Mg5Ta3N8 (R-3m) by r2SCAN meta-GGA → cell volume (hexagonal axes) 497.3 Å³, number of atoms in the cell 48
zinc-blende BeS (F-43m) by DFT (PBEsol) → unit-cell volume (8 atoms) 113.2 Å³, volume per atom 14.15 Å³
CdSiO₃ (C2/m) by MACE-MPA-0+D3(BJ) (machine-learned potential) → volume of the unit cell (Z = 4) 241.2 Å³, volume per atom 12.06 Å³
Rb5KO2Te (P4/mmm) by HISS → unit-cell volume (Z = 1) 338.9 Å³, volume per atom 37.66 Å³